Calculated properties

Co₄Ni₃ in Immm | DFT-r2SCAN | fractional change in magnetic moment per fractional change in volume 0.56 | modulus of hydrostatic compression 218 GPa